## orthorhombic IrRhNiCr in No. 25
r2SCAN results
net magnetization: 0.13 T
spin polarisation at the Fermi level: 57 %

## hexagonal Ni9HfSc2 in No. 194
r2SCAN results
net magnetization: 0.072 T
spin polarisation at the Fermi level: -27 %

## hexagonal WCe3O6Cl3 in No. 176
r2SCAN+U results
net magnetization: 0.17 T

## rhombohedral PaOBr2 in No. 160
r2SCAN+rVV10 results
net magnetization: 0.12 T
spin polarisation at the Fermi level: 100 %

## tetragonal VZrO4 in No. 88
r2SCAN+U results
net magnetization: 0.18 T

## monoclinic TiMnCsBr6 in No. 5
r2SCAN+U+rVV10 results
net magnetization: 0.21 T

## tetragonal FeCrV2 in No. 123
r2SCAN results
net magnetization: 0.14 T
spin polarisation at the Fermi level: -6 %

## trigonal HfSc2Ba3O9 in No. 164
r2SCAN results
net magnetization: 0.11 T
spin polarisation at the Fermi level: -100 %

## cubic HgEuKSb in No. 216
r2SCAN+rVV10 results
net magnetization: 0.66 T

## trigonal HgNaRbF6 in No. 149
r2SCAN results
net magnetization: 0.13 T

## orthorhombic IrCo5 in No. 65
r2SCAN results
net magnetization: 1.77 T
spin polarisation at the Fermi level: -55 %

## rhombohedral CeLa3Na4S8 in No. 166
r2SCAN+rVV10 results
net magnetization: 0.029 T